First-principles data

HSE gives Y5ScSe3S3 (Cm, #8) a computed energy gap of 0.00 eV.
r²SCAN with HSE06 band edges predicts that Co on Mg's site in Mg5ZnO6 (C2/m) (site 2a at 0 0 0) (remark: further charges may be stable) has an unpaired electron count at charge +2 of 1, an unpaired electron count at charge +1 of 0.00, an unpaired electron count at charge 0 of 3 and an unpaired electron count at charge -1 of 2.